When MgSnAt4 (C2/m) is calculated with LDA, the volume of the conventional unit cell is 465.1 Å³ and the number of atoms in the cell is 12.
We ran r²SCAN+rVV10 on As2TeS2 (C2) and found that its unit cell volume is 502.0 Å³ and its number of atoms in the cell is 20.
When Hg2Cd2S3Te (Cm) is calculated with Stillinger-Weber (force field), the unit cell volume is 431.1 Å³ and the number of formula units Z is 2.
We ran r2SCAN on TaLiSiO5 (C2/c) and found that its conventional cell volume is 382.4 Å³ and its number of atoms in the cell is 32.
When YNaSe2 (P2/m) is calculated with r2SCAN, the conventional cell volume is 400.6 Å³ and the number of formula units Z is 4.
When TaCoB2 (Pnma) is calculated with r2SCAN, the cell volume is 150.2 Å³ and the number of formula units Z is 4.
When TaP (P-6m2) is calculated with PBEsol, the unit-cell volume is 30.99 Å³ and the number of atoms in the cell is 2.
When Ti2WHfO8 (Pm) is calculated with SevenNet-0 (machine-learned potential), the volume of the conventional unit cell (12 atoms) is 139.5 Å³.